* film of cubic Mo(111) on orthorhombic Cu2HgSiSe4(010): r2SCAN+rVV10 shortest distance across 2.42 Å, interface dipole -0.84 eV
* In3SbS6 (P21/m): r2SCAN+SOC undoped Seebeck coefficient with scattering by density of states (900 K) -795 μV/K
* Cr5Sn (#164), double counting: fixed, bands: pbesol, kelvin: 600: PBEsol+DMFT at 600 K with a fixed double counting magnetic ions' share of the states at the poorer edge of the gap by DMFT, taken as 0 if there is no gap or a wide band sets it 0.00 %
* La2CuSi (#38): PBEsol lowest optical phonon at the zone centre (negative if imaginary) 75.33 cm⁻¹
* Zr2Al3C4 (#194): r2SCAN volume 12.0 Å³ per atom
* IrV2Se6 (#2): r2SCAN+rVV10 layer work function 5.49 eV, layer net moment 2 μB per formula unit, layer thickness between outermost nuclei 3.61 Å, layer spacing in the crystal 6.12 Å, shortest contact between layers 3.53 Å
* HgCdS (Hg fraction 0.4375)/ZnMgSe (Zn fraction 0.375) interface, coherently strained to (001)-oriented InP: HSE06+SOC electron barrier from the first layer into the second 1.450 eV, hole barrier from the first layer into the second 0.191 eV, theoretical first layer's gap 1.268 eV, theoretical second layer's gap 2.909 eV
* RhIn2 (#140): vdW-DF-cx (remark: doubtful) density of states within about 0.2 eV of the Fermi level 0.528 states/eV per atom
* Tl2PdHgCl6 (C2/m): HLE17 (remark: doubtful) mean electron mass 3.68 electron masses
* tetragonal SnO: r2SCAN+rVV10 lattice constant a 3.793 Å, lattice constant c 4.764 Å, density 6.527 g/cm³, mean distance to the nearest neighbour 2.216 Å, mean distance from Sn to its 4 nearest neighbours 2.216 Å [expt.: a = 3.804, c = 4.826 Å (tetragonal PbO (B10) type), density = 6.45 g/cm³ (tP4)]
* Fr2AmB2O7 (#15): r2SCAN site moments (Am) 2.72 μB
* KCrP2O7 (P21/c): HSE06 theoretical least direct gap 5.30 eV
* Pt3Zn (#65): r2SCAN unscreened plasma energy of free electrons 7.13 eV, least unscreened plasma energy over polarisations 6.33 eV, plasmonic quality −ε1/ε2 at 633 nm 0.71, sunlight absorbed by an opaque piece 28 %, daylight through a 10 nm film 25 %, width of hyperbolic range 0.00 eV
* CaIr6Ga12 (R-3m): r2SCAN mean Bader basin volume (Ca) 16.3 Å³, mean Bader basin volume (Ir) 22.2 Å³, mean Bader basin volume (Ga) 14.3 Å³
* BaEr2Si3O10 (#11): r2SCAN static permittivity 9.7
* Bi2MnIrO8 (#65): r2SCAN+U plasma frequency 1.81 eV, rms Fermi velocity 2.56 ×10⁵ m/s, resistivity times mean free path 45.6 ×10⁻¹⁶ Ω m², lowest plasma frequency 1.27 eV, highest plasma frequency 2.14 eV, resistivity times mean free path along best axis 31.1 ×10⁻¹⁶ Ω m²
* Mg2AsN3 (110) (#36), top layer N, then MgAsN, from the bulk band edges: r2SCAN surface ionization energy 5.86 eV
* SrAu4Ga2Al (R-3m): r2SCAN absorption of a small sphere in water (400 to 700 nm) 14 μm²/μm³, absorption of a small sphere in water (700 to 1350 nm) 2.9 μm²/μm³
* CsCrNpS4 (#2): HSE06 theoretical band gap 1.08 eV
* CsCa(CO3)F (#189), absolute temperature 300 K: r2SCAN lattice thermal diffusivity 0.92 mm²/s, isochoric heat capacity 1.88 MJ/(m³ K)
* Ti2WSn (#123): r2SCAN plasma frequency 3.43 eV, rms Fermi velocity 3.58 ×10⁵ m/s, resistivity times mean free path 16.4 ×10⁻¹⁶ Ω m², lowest plasma frequency 3.29 eV, highest plasma frequency 3.70 eV, resistivity times mean free path along best axis 13.8 ×10⁻¹⁶ Ω m²
* AgNaIn2Te4 (#25): BEEF-vdW (remark: doubtful: the gap is so narrow that the bands may be crossed or inverted) theoretical band gap 0.11 eV
* BaNiSn3 (#107): r2SCAN volume 25.6 Å³ per atom
* ScPdPt2 (#123): r2SCAN mean Bader charge (Sc) 1.70 e, mean Bader charge (Pd) -0.31 e, mean Bader charge (Pt) -0.70 e